DFT results

Dy3GaO6 (Cmc21) by DFT-HSE06 => volume of the conventional unit cell 528.0 Å³, number of formula units Z 4